{"compound": "Al2CaSrSi2O8F2", "space_group": "C2", "method": "r²SCAN+D3(BJ)-ATM", "unit cell volume [Å³]": 352.2, "number of atoms in the cell": 32}
{"compound": "cobalt copper antimonide Co3Cu3Sb2", "space_group": "P-4m2", "method": "MACE-MPA-0 (machine-learned potential)", "unit cell volume (8 atoms) [Å³]": 108.3}